Simulation summary

Task: estimate the r²SCAN with HSE06 band edges result for a Hᵢ center in La₂MgPtO₆ (P2₁/c).
Answer: zero-phonon line for hole capture in charge state -1 2.13 eV, relaxation energy for hole capture in charge state -1 1.15 eV, PL peak position for radiative hole capture by the -1 charge state 0.99 eV and free-to-bound emission linewidth at 300 K (hole capture in charge state -1) 0.69 eV